compound, symmetry, system, theory, remark, result, experiment
Y3Sb5O12, I-43m, at 300 K, r2SCAN, -, cutoff frequency for 50% of the phonon heat transport in 100 nm grains 41 cm^-1; cutoff frequency for 90% of the phonon heat transport in 100 nm grains 232 cm^-1, -
Ag2MgGeO4, I-4, -, r2SCAN, -, K/μ 8.43; longitudinal elastic wave velocity (v_l) 4.58 km/s; transverse sound velocity 1.47 km/s; average speed of sound 1.67 km/s; Debye temperature θ_D 208 K; minimum lattice contribution to the thermal conductivity 0.73 W m-1 K-1, -
monoclinic C6H12CaO12Zn, C2/c, -, HSE06, -, calculated bandgap in the monolayer limit 6.36 eV, -
Ta3Co3C, Fd-3m, -, PBEsol, -, formation energy per atom -0.40 eV/atom, -
Y2Pt2Cu, Immm, -, r2SCAN, -, N(E_F) 0.45 per eV per atom, -
a-Si48Te52, -, -, r²SCAN+rVV10, a learned potential made the glass, mass density (ρ) 4.10 g cm⁻³, -
tetragonal FeNi2Ir, P4/mmm, -, r2SCAN, -, shear elastic modulus 107 GPa; E 278 GPa; transverse contraction ratio 0.30; calculated density 12.6 g cm⁻³; bulk modulus (K) 234 GPa; elastic anisotropy index Aᵁ 1.5, -
tetragonal Fe3Rh2, I4/mmm, -, r2SCAN, -, avg. Bader charge (Fe) 0.45 e; avg. Bader charge (Rh) -0.68 e, -
LiMgRhH6, P-43m, -, r2SCAN, -, r2SCAN band gap without spin-orbit coupling 3.23 eV, -
monoclinic GeP, C2/m, -, r²SCAN+D4, -, formation energy per atom -0.02 eV/atom, formation enthalpy -21 kJ/mol (298.15 K)
Nb3Fe5Co3Al, P3m1, -, r2SCAN, -, maximum ρλ over the transport axes 22.8 ×10⁻¹⁶ Ω m²; transport spin polarisation 24 %, -
tetragonal Sr2GaTaO6, I4/m, -, r2SCAN, -, calculated density 7.07 g cm⁻³; formation energy with respect to competing phases -35 meV atom⁻¹; cohesive energy E_c 6.19 eV/atom, -
monoclinic CuBS2, P21, -, r2SCAN, -, powder d_eff 55.5 pm/V; largest second-harmonic generation d coefficient for all-parallel polarisations 81.0 pm/V; Miller coefficient 0.149 pm/V, -
a-Hf0.84Mg0.16OxNy (N/(N+O) = 0.49), -, -, r²SCAN+rVV10, a learned potential made the glass, isochoric specific heat capacity from harmonic phonons at 100 K 0.114 J/(g K); isochoric specific heat capacity from harmonic phonons at 150 K 0.167 J/(g K); isochoric specific heat capacity from harmonic phonons at 200 K 0.209 J/(g K); isochoric specific heat capacity from harmonic phonons at 250 K 0.241 J/(g K); isochoric specific heat capacity from harmonic phonons at 300 K 0.265 J/(g K); isochoric specific heat capacity from harmonic phonons at 400 K 0.296 J/(g K), -
monoclinic Sc2MgHfAs4, P2/m, -, r2SCAN, -, bulk modulus K 92 GPa, -
GaN, -, nearest-neighbor F(i)–Vac(Ga) pair, HSE06, v_Ga–F_i(0) can rearrange into a lower defect; v_Ga–F_i can rearrange into a lower defect; another spin is within 0.1 eV, total magnetization for charge state q = 0 2 μB, -
BaIrZnAl2, P4/mmm, -, r2SCAN, -, V_zz(Ba) 0.36 ×10²¹ V/m²; η of the EFG at Ba 0.00; Ba quadrupolar coupling magnitude 2.03 MHz; highest Ba NQR frequency 1.02 MHz; V_zz(Zn) -15.7 ×10²¹ V/m²; η of the EFG at Zn 0.00, -
triclinic K2Mn(SeO4)2·2H2O, P-1, -, HSE06, -, largest unsigned sphere-projected magnetic moment among manganese sites 4.28 μB, -
monoclinic In2Ga4TeS3Se2, Cm, +4.5% shear deformation between [010] and [001], GLLB-SC, -, calculated minimum direct band gap 2.115 eV, -
monoclinic FePSe, P21/c, -, r2SCAN, -, elastic stiffness C44 120 GPa; elastic stiffness C55 109 GPa; elastic stiffness C66 135 GPa; elastic stiffness C15 -0.4 GPa; elastic stiffness C25 -11.7 GPa; elastic stiffness C35 -33.6 GPa, -
ZrSiSb2, Pm, -, r2SCAN, -, elastic stiffness C46 -6.8 GPa, -
orthorhombic Ag2S (001) surface, P212121, film 3.5 angstroms in thickness, HSE06, -, calculated minimum direct band gap 1.499 eV, bulk Ag2S (P21/c): band gap 1.1 eV
alpha-Bi2SeO5, Aem2, "+1.6% biaxial strain in the (100) plane, other dimensions held", PET-OMat-S+D3(BJ) (machine-learned potential), -, E_strain 3.202 meV atom⁻¹; mean in-plane stress σ_∥ (positive = tensile) 1.898 GPa, -
RhSbS4, C2/m, -, r²SCAN+rVV10, -, K/μ 1.50; longitudinal elastic wave velocity (v_l) 4.21 km/s; transverse sound velocity 2.50 km/s; average speed of sound 2.77 km/s; Debye temperature θ_D 300 K; minimum lattice contribution to the thermal conductivity 0.68 W m-1 K-1, -